Simulation summary

With r²SCAN, we obtain for MoTi2Zn in Fm-3m, cubic a shear modulus of 49.5 GPa, an elastic modulus (E) of 134 GPa, a Poisson's ratio σ of 0.36, a ρ of 6.89 g/cm^3, a bulk modulus of 155 GPa and a universal elastic anisotropy (AU) of 0.18.
Calculations on NiPt2Ti in P4/mmm, tetragonal with r²SCAN (remark: metallic, and in good metals electrons carry most of the heat) yield a B/G ratio of 2.01, a speed of longitudinal sound waves of 5.22 km s⁻¹, a shear sound velocity of 2.86 km s⁻¹, a mean acoustic wave velocity of 3.18 km s⁻¹, a θ_Debye of 394 K and a minimum lattice thermal conductivity κ_min of 1.1 W/mK.
With HSEsol, we obtain for YbPO4 in I41/amd (remark: in its own antiferromagnetic order) a magnetization M of 0.0 μB/atom.
Calculations on electrons in KLi6TaO6 in R-3m with r²SCAN+SOC yield a thermopower S with 1e+18 carriers/cm³ at 300 K of -726 μV K⁻¹, a thermopower S with 1e+19 carriers/cm³ at 300 K of -528 μV K⁻¹, a thermopower S with 1e+20 carriers/cm³ at 300 K of -331 μV K⁻¹ and a thermopower S with 1e+21 carriers/cm³ at 300 K of -144 μV K⁻¹.
With r²SCAN+U, we obtain for Co2FeO24P6V3 in P1, triclinic an electric field gradient (EFG) Vzz at iron nuclei of 1.24 ×10²¹ V/m² and an EFG asymmetry (Fe) of 0.27.
Calculations on tetragonal platinum monosulfide (T/K = 600) with r²SCAN yield a cubic anharmonic force as a percentage of the harmonic force at classical thermal displacements of 18, a 4ph percentage of the scattering rate of heat-carrying modes of 17 and a percentage of lattice thermal conductivity from wave-like tunnelling of 0.00.
With HSE, we obtain for Se3Ti2 in R-3, rhombohedral a maximum absolute site-projected moment within Ti spheres of 0.82 Bohr magnetons.
With r²SCAN, we obtain for HfZr2Zn in P4/mmm an electric field gradient (EFG) Vzz at hafnium nuclei of 0.31 ×10²¹ V/m², an EFG asymmetry (Hf) of 0.00, a Hf quadrupolar coupling magnitude of 24.9 MHz, a Hf NQR frequency ν_NQR (highest line) of 5.34 MHz, an electric field gradient (EFG) Vzz at zirconium nuclei of -0.39 ×10²¹ V/m² and an EFG asymmetry (Zr) of 0.00.
Calculations on FeO3Sc in Amm2, orthorhombic with SevenNet-0 (machine-learned potential) (remark: not the ground state) yield a lowest zone-center optical phonon frequency (negative if imaginary) of 176.0 cm-1.
With r²SCAN with HSE06 band edges, we obtain for Pm on Ba's site in BaTi2O5 in Pnma (remark: further charges may be stable; 4f levels left out) a (+/0) defect level above the top of the valence band of 3.98 eV and a (+/0) defect level below the bottom of the conduction band of 0.55 eV.
With r²SCAN+rVV10, we obtain for paraelectric antimony sulfide iodide an electron DOS effective mass of 1.3 mₑ, an effective density of states at the conduction band edge at 300 K of 3.7e+19 cm⁻³, a ΔE to next CB of 0.00 eV, a hole mass of 0.99 mₑ, an effective hole mass for density of states calculations of 4.8 mₑ and a Nv at 300 K of 2.6e+20 cm⁻³.
With r²SCAN, we obtain for AuLaO2 in Immm, orthorhombic an energy above the hull (EAH) of 76 meV per atom, a cohesion energy of 5.61 eV per atom, a ρ of 8.16 g/cm^3 and an E_form (SOC) of -2.352 eV per atom.
Calculations on InPtRhY in F-43m, cubic with r²SCAN yield an ε′(633 nm) of -2.3 and an imaginary relative permittivity (2nk) at 633 nm of 10.
With r²SCAN+D3, we obtain for GdRh2Si2 in I4/mmm, tetragonal (remark: in its own antiferromagnetic order) a magnetization M of 0.0 μB/atom.
Calculations on Mg2HgS3 in Fdd2 with r²SCAN+D3(BJ)-ATM (remark: doubtful: it includes the strain energy of another functional's geometry) yield a heat of formation of -1.2 eV per atom.
Calculations on MnRh10V in Imm2, orthorhombic with GGA-PBEsol (remark: not the ground state) yield a magnetization M of 0.1 μB/atom.
Calculations on Nb4SiTe4 in Pbam, orthorhombic (T/K = 300) with r²SCAN+rVV10 (remark: metallic, and in good metals electrons carry most of the heat; the lattice part leaves out scattering by electrons, so may be too high) yield a single-grain lattice thermal conductivity κl (a axis, 100 nm grain) of 0.40 W/mK, a κL along b in a single 100 nm grain of 0.42 W/mK and a lattice thermal conductivity κL of an individual 100 nm crystallite along the c axis of 11 W/mK.
With r²SCAN+SOC, we obtain for a neutral Ca vacancy in CaRh2Ge2 in I4/mmm (25-atom cell) a DOS near EF (about ±0.4 eV) of 0.339 states/eV per atom.
Calculations on TiMnAs in P-62m with r²SCAN yield an electronic DOS at the Fermi energy of 0.52 per eV per atom.
Calculations on BaSrZn4 in Immm, orthorhombic with r²SCAN yield an electric field gradient (EFG) Vzz at barium nuclei of -7.39 ×10²¹ V/m², an EFG asymmetry (Ba) of 0.19, a Ba quadrupolar coupling magnitude of 42.2 MHz, a Ba NQR frequency ν_NQR (highest line) of 21.2 MHz, an electric field gradient (EFG) Vzz at strontium nuclei of -2.86 ×10²¹ V/m² and an EFG asymmetry (Sr) of 0.84.
With r²SCAN, we obtain for Mg2Y3 in R-3c, rhombohedral a number of electrons in occupied 4d states per Y atom of 2.2 and an EF-referenced center of mass of the occupied Y 4d partial DOS of -0.91 eV.
With PET-OMat-S (machine-learned potential), we obtain for Cs2SCl4Br2 in I4/mmm a lowest zone-center optical phonon frequency (negative if imaginary) of 36.14 cm-1.
Calculations on Ba3IrN3 in P63/m, hexagonal with r²SCAN yield a mean Ba Bader volume of 28.3 Å3, a mean Ir Bader volume of 22.0 Å3 and a mean N Bader volume of 16.4 Å3.
With vdW-DF3-opt2, we obtain for filled skutterudite CeFe4P12 an orientation-averaged shear modulus G of 137 GPa, an orientation-averaged Young's modulus of 321 GPa, an isotropic Poisson ratio ν of 0.174, a single-crystal elastic constant C11 of 362 GPa, a single-crystal elastic constant C12 of 65.4 GPa and a single-crystal elastic constant C13 of 65.4 GPa.
Calculations on AuNTi2 in Cmcm, orthorhombic with r²SCAN yield a volume-normalised absorption cross-section of a small spherical particle in water over 400–700 nm of 16 μm²/μm³ and a volume-normalised absorption cross-section of a small spherical particle in water over 700–1350 nm of 4.7 μm²/μm³.
Calculations on Au2Ti3V3 in Pmm2, orthorhombic with r²SCAN yield a heat of formation of -0.3 eV per atom.
Calculations on CuS2Tb in P21/c, monoclinic (T/K = 300) with r²SCAN yield an upper cut-off frequency enclosing 50% of the integrated spectral thermal conductivity κ(ω) for 100 nm grains of 46 cm-1 and an upper cut-off frequency enclosing 90% of the integrated spectral thermal conductivity κ(ω) for 100 nm grains of 126 cm-1.
Calculations on holes in Ba3Te2S in P-3m1 with HSE06+SOC yield a maximum S²σ/τ at 600 K for abs(S) ≥ 100 μV/K of 10 ×10¹⁰ W/(m K² s).
With r²SCAN, we obtain for LaNSnY2 in P4/mmm, tetragonal an interband ε2 at 0.5 eV of 1.7, an interband ε2 at 0.75 eV of 11, an interband ε2 at 1 eV of 28, an interband ε2 at 1.25 eV of 25, an interband ε2 at 1.5 eV of 14 and an interband ε2 at 2 eV of 6.8.
Calculations on As2Ba6Br3Rh in C2/m, monoclinic with r²SCAN+rVV10 yield a volume of 37 Å³ per atom.
Calculations on Zr3CuAl3Sn2 in P-62m with GGA-PBEsol yield a bulk modulus B0 of 113 GPa.
Calculations on BiMn2O6P in Pnma, orthorhombic with HSE yield a maximum absolute site-projected moment within Mn spheres of 4.19 Bohr magnetons.